Computed values

With PBE+D3(BJ), we obtain for CuPt-ordered In2PAs (R3m) a volume of the unit cell (hexagonal axes) of 327.4 Å³ and a number of atoms in the cell of 12.
Calculations on Ti2Ni2Pt2ZnAl (P-4m2, No. 115) with r2SCAN yield a volume of the unit cell of 110.4 Å³ and a number of formula units Z of 1.
With PBE, we obtain for spinel CdAl2S4 (Fd-3m) a volume of the conventional unit cell (Z = 8) of 1114 Å³.
Calculations on Si2CGe (I-42d, No. 122) with LDA yield a unit cell volume of 233.5 Å³ and a number of formula units Z of 4.
With PET-MAD-S 1.6 (machine-learned potential), we obtain for Li2InAlS4 (I-42m, No. 121) a cell volume of 337.2 Å³ and a number of formula units Z of 2.
With PBEsol, we obtain for tetragonal spinel ZnMn2O4 a unit-cell volume of 296.0 Å³, a number of formula units Z of 4 and a volume per atom of 10.57 Å³.
Calculations on Y3PdO (Cmcm, No. 63) with r2SCAN yield a cell volume V (Z = 4) of 415.8 Å³.
Calculations on Pb2LuTaO6 (P21/c) with r²SCAN+rVV10 yield a unit cell volume (Z = 4) of 563.2 Å³.
With r²SCAN+rVV10, we obtain for Ca2SeCl2 (P-3m1) a volume of the conventional unit cell (Z = 1) of 132.8 Å³.
Calculations on ordered In0.75Ga0.25N (P3m1, No. 156) with GFN1-xTB (tight binding) yield a unit cell volume (8 atoms) of 129.0 Å³.
Calculations on Na3AlF6 (P21/c) with revPBE yield a cell volume V of 260.6 Å³ and a number of formula units Z of 2.
With r2SCAN, we obtain for HfZr2Ni2 (C2/m, No. 12) a cell volume (20 atoms) of 357.0 Å³.